Simulation summary

Formula	Symmetry	Method	Result
B4C	#8	r2SCAN0	conventional cell volume (Z = 6) 213.9 Å³
Os3NiSb3As5	#6	PET-OMat-S (machine-learned potential)	conventional cell volume 227.4 Å³; number of atoms in the cell 12
MgCu3B	#38	PBEsol	conventional cell volume (10 atoms) 122.5 Å³
Y2AlSi	#38	r2SCAN	conventional cell volume 187.7 Å³; number of formula units Z 2; volume per atom 23.46 Å³